First-principles data

Compound  Symmetry  Method  Remark  Bulk modulus K [GPa]
Mg2Pt5P2  P4/mmm  PBEsol  -  182
HfAsSe  Immm  r2SCAN  -  104
TiMnRh2  Fm-3m  r2SCAN  -  198
PdPt3Ga4  R3  r2SCAN  -  178
Y4IrZn3  P4/mmm  r2SCAN  -  78
langasite Ba3Fe3NbSi2O14  -  r2SCAN+U  -  91
HfIr2Pt  P4/mmm  r2SCAN  -  287
ordered Mg0.25Zn0.75O  I-42m  r2SCAN  -  143
ZnSc5Nb6O24  P-1  r2SCAN  -  172
gallium orthoniobate (GaNbO4)  I-4  PBEsol  doubtful  57
AsSeS  C2/m  r2SCAN+D4  -  28
Rh2As  Fm-3m  PBEsol  -  219